Calculated properties

Calculations on tetragonal KBe$_4$P$_3$ [#123] with r2SCAN yield a M$_{tot}$ of 0.00 μB per formula unit.
Calculations on Pd6Se [P4/mmm] with PBEsol yield a net moment of 0.00 μB/formula unit.